crystal, space group, case, functional, remark, defect formation energy at mid-gap [eV]
NaCuTiS₃, No. 62, "substitutional Al impurity at the Ti site (Al_Ti), in the growth that favours it most", r²SCAN with HSE06 band edges, further charges may be stable, 0.64